DFT results

[r²SCAN] As2CuMgO7 [P21/c]: S_vib(50 K) = 13 J/(mol K), S_vib(100 K) = 52 J/(mol K), S_vib(200 K) = 136 J/(mol K), S_vib(298 K) = 207 J/(mol K), S_vib(600 K) = 365 J/(mol K), S_vib(1000 K) = 496 J/(mol K)
[r²SCAN] AlCuGaO4 [P4122]: S_vib(50 K) = 3.5 J/(mol K), S_vib(100 K) = 20.3 J/(mol K), S_vib(200 K) = 66.5 J/(mol K), S_vib(298 K) = 110.6 J/(mol K), S_vib(600 K) = 212.1 J/(mol K), S_vib(1000 K) = 296.1 J/(mol K)
[r²SCAN+rVV10] CdSb2 [I4122]: S_vib(50 K) = 29.4 J/(mol K), S_vib(100 K) = 65.1 J/(mol K), S_vib(200 K) = 111.3 J/(mol K), S_vib(298 K) = 140.1 J/(mol K), S_vib(600 K) = 191.7 J/(mol K), S_vib(1000 K) = 229.8 J/(mol K)
[r²SCAN] CaO6RuSn [P-31c]: S_vib(50 K) = 13.5 J/(mol K), S_vib(100 K) = 45.9 J/(mol K), S_vib(200 K) = 117.0 J/(mol K), S_vib(298 K) = 180.0 J/(mol K), S_vib(600 K) = 315.0 J/(mol K), S_vib(1000 K) = 424.8 J/(mol K)
[r²SCAN] BaCu4O17P4Ti [P4212]: S_vib(50 K) = 38 J/(mol K), S_vib(100 K) = 127 J/(mol K), S_vib(200 K) = 316 J/(mol K), S_vib(298 K) = 475 J/(mol K), S_vib(600 K) = 845 J/(mol K), S_vib(1000 K) = 1158 J/(mol K)
[r²SCAN+U] CsFeMo2O8 [P-3]: S_vib(50 K) = 42 J/(mol K), S_vib(100 K) = 104 J/(mol K), S_vib(200 K) = 215 J/(mol K), S_vib(298 K) = 299 J/(mol K), S_vib(600 K) = 475 J/(mol K), S_vib(1000 K) = 619 J/(mol K)
[r²SCAN+U] La2NiO6Ru [P21/c]: S_vib(50 K) = 16 J/(mol K), S_vib(100 K) = 58 J/(mol K), S_vib(200 K) = 149 J/(mol K), S_vib(298 K) = 224 J/(mol K), S_vib(600 K) = 381 J/(mol K), S_vib(1000 K) = 504 J/(mol K)
[r²SCAN] alpha-GeN2Sr2: S_vib(50 K) = 12.0 J/(mol K), S_vib(100 K) = 42.5 J/(mol K), S_vib(200 K) = 97.0 J/(mol K), S_vib(298 K) = 137.0 J/(mol K), S_vib(600 K) = 217.5 J/(mol K), S_vib(1000 K) = 279.5 J/(mol K)
[r²SCAN] F5H4K [I41/a]: S_vib(50 K) = 33 J/(mol K), S_vib(100 K) = 89 J/(mol K), S_vib(200 K) = 170 J/(mol K), S_vib(298 K) = 229 J/(mol K), S_vib(600 K) = 352 J/(mol K), S_vib(1000 K) = 456 J/(mol K)
[r²SCAN] TaW7 [Im-3m]: S_vib(50 K) = 16.0 J/(mol K), S_vib(100 K) = 76.0 J/(mol K), S_vib(200 K) = 184.0 J/(mol K), S_vib(298 K) = 256.8 J/(mol K), S_vib(600 K) = 392.8 J/(mol K), S_vib(1000 K) = 493.6 J/(mol K)
[r²SCAN] ZrCoP [Pnma]: S_vib(50 K) = 2.7 J/(mol K), S_vib(100 K) = 16.2 J/(mol K), S_vib(200 K) = 47.7 J/(mol K), S_vib(298 K) = 72.6 J/(mol K), S_vib(600 K) = 121.2 J/(mol K), S_vib(1000 K) = 158.7 J/(mol K)
[r²SCAN] AsO4Rb3 [Pnma]: S_vib(50 K) = 43.2 J/(mol K), S_vib(100 K) = 108.0 J/(mol K), S_vib(200 K) = 197.6 J/(mol K), S_vib(298 K) = 260.8 J/(mol K), S_vib(600 K) = 384.8 J/(mol K), S_vib(1000 K) = 483.2 J/(mol K)
[r²SCAN] BaPdSi3 [I4mm]: S_vib(50 K) = 14.0 J/(mol K), S_vib(100 K) = 49.5 J/(mol K), S_vib(200 K) = 113.0 J/(mol K), S_vib(298 K) = 157.5 J/(mol K), S_vib(600 K) = 241.0 J/(mol K), S_vib(1000 K) = 304.0 J/(mol K)
[r²SCAN] Ge6Ru7Sc4 [Im-3m]: S_vib(50 K) = 39 J/(mol K), S_vib(100 K) = 162 J/(mol K), S_vib(200 K) = 382 J/(mol K), S_vib(298 K) = 537 J/(mol K), S_vib(600 K) = 823 J/(mol K), S_vib(1000 K) = 1037 J/(mol K)
[r²SCAN] Ba3NaO6Sb [R-3c]: S_vib(50 K) = 25 J/(mol K), S_vib(100 K) = 86 J/(mol K), S_vib(200 K) = 197 J/(mol K), S_vib(298 K) = 284 J/(mol K), S_vib(600 K) = 459 J/(mol K), S_vib(1000 K) = 595 J/(mol K)
[r²SCAN] Mg23Th6 [Fm-3m]: S_vib(50 K) = 125 J/(mol K), S_vib(100 K) = 351 J/(mol K), S_vib(200 K) = 734 J/(mol K), S_vib(298 K) = 995 J/(mol K), S_vib(600 K) = 1485 J/(mol K), S_vib(1000 K) = 1850 J/(mol K)
[r²SCAN+U] BaFeO6Te [P312] (remark: Force constants that were fitted to randomly displaced supercells do give a clearly imaginary mode, which these waves may have missed): S_vib(50 K) = 18.9 J/(mol K), S_vib(100 K) = 54.9 J/(mol K), S_vib(200 K) = 126.9 J/(mol K), S_vib(298 K) = 188.1 J/(mol K), S_vib(600 K) = 322.2 J/(mol K), S_vib(1000 K) = 431.1 J/(mol K)
[r²SCAN] GeHf [Fm-3m]: S_vib(50 K) = 7.6 J/(mol K), S_vib(100 K) = 24.2 J/(mol K), S_vib(200 K) = 51.4 J/(mol K), S_vib(298 K) = 69.8 J/(mol K), S_vib(600 K) = 103.6 J/(mol K), S_vib(1000 K) = 128.8 J/(mol K)
[r²SCAN+U] GeO6V2 [P-1]: S_vib(50 K) = 4.5 J/(mol K), S_vib(100 K) = 22.5 J/(mol K), S_vib(200 K) = 77.4 J/(mol K), S_vib(298 K) = 133.2 J/(mol K), S_vib(600 K) = 261.9 J/(mol K), S_vib(1000 K) = 369.9 J/(mol K)
[r²SCAN] tetragonal scheelite BiO4V [I41/a]: S_vib(50 K) = 16.2 J/(mol K), S_vib(100 K) = 45.6 J/(mol K), S_vib(200 K) = 99.0 J/(mol K), S_vib(298 K) = 141.0 J/(mol K), S_vib(600 K) = 230.4 J/(mol K), S_vib(1000 K) = 303.6 J/(mol K)
[r²SCAN+U] ZnFe(CO3)2 [P-1]: S_vib(50 K) = 7 J/(mol K), S_vib(100 K) = 36 J/(mol K), S_vib(200 K) = 103 J/(mol K), S_vib(298 K) = 159 J/(mol K), S_vib(600 K) = 286 J/(mol K), S_vib(1000 K) = 398 J/(mol K)
[r²SCAN] CoPd2 [Immm]: S_vib(50 K) = 9.0 J/(mol K), S_vib(100 K) = 33.9 J/(mol K), S_vib(200 K) = 75.3 J/(mol K), S_vib(298 K) = 102.9 J/(mol K), S_vib(600 K) = 153.6 J/(mol K), S_vib(1000 K) = 191.7 J/(mol K)
[r²SCAN] LaO4Ta [C2/c]: S_vib(50 K) = 10.2 J/(mol K), S_vib(100 K) = 35.4 J/(mol K), S_vib(200 K) = 87.0 J/(mol K), S_vib(298 K) = 129.0 J/(mol K), S_vib(600 K) = 219.6 J/(mol K), S_vib(1000 K) = 292.8 J/(mol K)
[r²SCAN+rVV10] ordered MgTe0.5S0.5 [R3m]: S_vib(50 K) = 8.4 J/(mol K), S_vib(100 K) = 22.0 J/(mol K), S_vib(200 K) = 46.0 J/(mol K), S_vib(298 K) = 63.4 J/(mol K), S_vib(600 K) = 96.6 J/(mol K), S_vib(1000 K) = 121.6 J/(mol K)